Q: What does GGA-PBEsol give for Ti2CdC MAX phase?
A: The calculated VBM–CBM gap is 0.00 eV.

Task: estimate the r2SCAN with spin–orbit coupling result for hole-type charge carriers in CaCdGe (space group P-62m) (remark: The undoped crystal's own electrons and holes change the coefficient by 10 μV/K or more up to 10²⁰ per cm³ at 300 K, up to 10²⁰ at 600 K and up to 10²⁰ at 900 K, and the second set's often at heavier doping and lower temperature too. Those values, of which some even have their sign reversed, hang on the overlap, and on giving electrons and holes the same relaxation time. r2SCAN can close a real gap. HSE06 gives these bands no gap).
Answer: maximum PF/τ at room temperature 2.2 ×10¹⁰ W/(m K² s), maximum PF/τ at 600 K 8.3 ×10¹⁰ W/(m K² s) and maximum PF/τ at 900 K 18 ×10¹⁰ W/(m K² s)

Task: estimate the revPBE+D3 result for monazite-type SrCrO4.
Answer: formation enthalpy -2.36 eV/atom
In experiments on it, the formation enthalpy is -1435 kJ/mol (monoclinic).

Task: estimate the r²SCAN result for NbVIrPt (space group Pmmm).
Answer: unscreened Drude ħω_p 4.85 eV, unscreened plasma energy (minimum over polarisation directions) 4.66 eV, lowest plasmon energy ħω_pl 13.11 eV, absorptance averaged over the solar spectrum in the opaque limit 39 %, daylight transmission at 10 nm thickness 13 % and hyperbolic spectral bandwidth Δ(ħω) 0.00 eV

Q: What does r2SCAN+rVV10 give for amorphous C63Si16H14N7 at 2.438 g/cm³ (remark: a learned potential made the glass; this method failed its lab check; its conductivities tend to be low)?
A: The k_AF (T = 600 K) is 1.71 W m-1 K-1.

Q: What does HSE06 give for C10H22Cl4N2Pd (space group P21/c)?
A: The calculated smallest direct gap is 3.63 eV and the bandgap calculated with spin–orbit coupling (SOC) is 3.50 eV.

Task: estimate the r²SCAN result for VTaCB (space group P-6m2).
Answer: volume per atom 12.5 Å³ per atom

Task: estimate the r²SCAN result for CoNi4Rh2Ir (space group P2/m).
Answer: electric field gradient (EFG) V_zz at cobalt nuclei 3.17 ×10²¹ V/m², modulus of the cobalt nuclear quadrupole coupling e²Qq/h 32.2 MHz and highest ν_NQR(Co) 6.87 MHz

Task: estimate the GGA-PBEsol result for Li3CoO4 (space group Cmmm) (on the lattice of Li3IrO4).
Answer: minimum optical phonon frequency ω_min at the Γ point (imaginary modes negative) 29.77 cm-1

Task: estimate the r²SCAN result for LiSr2AgO4 (space group P4/mmm) (-1.5% uniaxial strain along [001]).
Answer: minimum optical phonon frequency ω_min at the Γ point (imaginary modes negative) 108.0 cm-1

Task: estimate the r²SCAN result for chalcopyrite AgGaSe2 (space group I-42d) (at 300 K).
Answer: κ_ph ∥ a 0.86 W m-1 K-1, LTC along the b-axis 0.86 W m-1 K-1 and phonon thermal conductivity parallel to c 0.76 W m-1 K-1
Experimentally, it has a thermal conductivity of 1.1 W/(m K) (single crystal, in the basal plane) and a thermal conductivity of 1 W/(m K) (single crystal, along c).

Q: What does PET-OMat-S (machine-learned potential) give for MoTaNbC3 (space group P4mm)?
A: The minimum optical phonon frequency ω_min at the Γ point (imaginary modes negative) is -36.91 cm-1.

Q: What does HSE06 give for HgGa2Si6Se2 (space group R-3m)?
A: The HSE06 conduction-band complexity factor is 8.7, the m_e* (HSE06, lightest direction) is 0.24 m_e, the maximum eigenvalue of the electron effective mass tensor at the HSE06 level is 4.66 m_e, the minimum vertical separation between the two lowest conduction bands near the CBM (HSE06) is 0.25 eV, the assured electron Fermi-surface complexity factor N_v*K* at the HSE06 level is 8.7 and the assured electron density-of-states effective mass (HSE06) is 1.46 m_e.

Q: What does HSE06 give for stannite-type CuMn2InSe4 (+1% uniaxial strain along [110], other dimensions held)?
A: The net spin moment is 0.00 Bohr magnetons per atom.

Q: What does r2SCAN with spin–orbit coupling give for hole-type charge carriers in CsK2PdF5 (space group P4/mbm) (remark: The holes are so heavy that they may hop rather than move in bands, which the calculation assumes)?
A: The thermopower S with 1e+18 carriers/cm³ at 600 K is 876 μV/K, the thermopower S with 1e+19 carriers/cm³ at 600 K is 677 μV/K, the thermopower S with 1e+20 carriers/cm³ at 600 K is 479 μV/K and the thermopower S with 1e+21 carriers/cm³ at 600 K is 280 μV/K.

Task: estimate the HSE06 result for La2Si3O9 (space group P63/m).
Answer: calculated smallest direct gap 6.32 eV and bandgap calculated with spin–orbit coupling (SOC) 6.11 eV